First-principles data

| Compound | Symmetry | Functional | Result |
|---|---|---|---|
| RbLiBeI4 | P21/m, monoclinic | r²SCAN+rVV10 | formation enthalpy -1.15 eV atom⁻¹ |
| HgCu | P-6m2, hexagonal | LAK | calculated energy band gap 0.00 eV |
| C14H14BrNO3 | P-1, triclinic | r²SCAN+rVV10 shifted to the HSE06 gap | refractive index along the a axis at 589 nm 1.63; refractive index (589 nm, 41° from c) 1.91; n(589 nm) at 25° from the b axis 2.17 |
| ZrNiIr | P63/mmc, hexagonal | r2SCAN | absorptive part of the interband relative permittivity at 0.5 eV 44; absorptive part of the interband relative permittivity at 0.75 eV 28; absorptive part of the interband relative permittivity at 1 eV 18; absorptive part of the interband relative permittivity at 1.25 eV 19; absorptive part of the interband relative permittivity at 1.5 eV 26; absorptive part of the interband relative permittivity at 2 eV 24 |